Calculated properties

crystal & space group & system & experimental value & method & result \\
\hline
HfZr2C3 & P3m1 & +0.8% biaxial strain in the (0001) plane & - & GGA-PBEsol & atomic volume 16.0 A^3/atom \\
ordered HgSe0.25Te0.75 & I-42m & - & - & HSE06 & atomic volume 33.9 A^3/atom \\
Ba5LaPt4 & C2/m & - & - & r²SCAN & reflectivity (450 nm) 29 %; reflectivity (550 nm) 27 %; reflectivity (633 nm) 40 %; reflectivity (650 nm) 41 % \\
C15H17ClCuN2O2 & P-1 & - & - & r²SCAN+rVV10 & VB1–VB2 splitting in the spin channel of the VBM 0.01 eV \\
Y8NTe4S3 & R-3m & - & - & r²SCAN & occupation n_5p per Te atom 4.6; centroid of the occupied Te 5p PDOS (E_F = 0) -3.92 eV; occupation n_3p per S atom 4.6; centroid of the occupied S 3p PDOS (E_F = 0) -5.58 eV \\
Sc3TaN4(201) & Cmmm & - & - & r²SCAN & r²SCAN adsorption energy E_ads of molecularly adsorbed H2 -0.10 eV \\
AlAs & F-43m & Co migration by the interstitial mechanism, zinc-blende, charge +1, unpaired electrons: 2 & - & HSE06 & barrier to long-range migration in three dimensions 0.80 eV \\
SrW6S8 & R-3 & - & - & r²SCAN & absorptive part of the interband relative permittivity at 0.5 eV 13; absorptive part of the interband relative permittivity at 0.75 eV 6.6; absorptive part of the interband relative permittivity at 1 eV 4.0; absorptive part of the interband relative permittivity at 1.25 eV 2.8; absorptive part of the interband relative permittivity at 1.5 eV 1.7; absorptive part of the interband relative permittivity at 2 eV 2.3 \\
Cs3SrCu2(SCN)7 & I-42m & - & Cs3SrCu2(SCN)7 (tetragonal): density = 2.882 g/cm³ (single crystal) & r²SCAN & density ρ 2.89 g/cm³ \\
KSb0.5Ta0.5O3/La0.5Y0.5Al0.25In0.75O3 heterostructure, strained to KSb0.5Ta0.5O3 (001) & - & - & - & a dielectric-dependent hybrid + SOC & valence band discontinuity ΔE_v (positive if higher in KSb0.5Ta0.5O3) -0.405 eV; theoretical band gap E_g of KSb0.5Ta0.5O3 5.050 eV; theoretical band gap E_g of La0.5Y0.5Al0.25In0.75O3 5.297 eV \\
CeRh6Ge4 & P-6m2 & - & - & r²SCAN & free-carrier plasma frequency 2.29 eV; v_F,rms 2.21 ×10⁵ m/s; ρλ 25.7 ×10⁻¹⁶ Ω m²; smallest principal plasma frequency 2.04 eV; ω_p,max 2.72 eV; figure of merit ρλ along the optimal transport axis 17.9 ×10⁻¹⁶ Ω m² \\
Fe2Pt8In & C2/m & - & - & r²SCAN & free-carrier plasma frequency 3.41 eV; v_F,rms 3.23 ×10⁵ m/s; ρλ 16.9 ×10⁻¹⁶ Ω m²; smallest principal plasma frequency 3.11 eV; ω_p,max 3.61 eV; figure of merit ρλ along the optimal transport axis 14.6 ×10⁻¹⁶ Ω m² \\